Simulation summary

According to r2SCAN meta-GGA, Cu2CdSnTe4 in I-42m (-0.8% uniaxial strain along [001]) has a lowest optical phonon frequency at Γ (imaginary shown as negative) of 43.75 cm^-1.